Simulation summary

Formula & Space group & Theory & Mean Bader charge (Ta) [e] & Mean Bader charge (Pd) [e] & Mean Bader charge (Au) [e] \\
\hline
Au3Pd4Ta & #12 & r²SCAN & 1.70 & -0.18 & -0.32 \\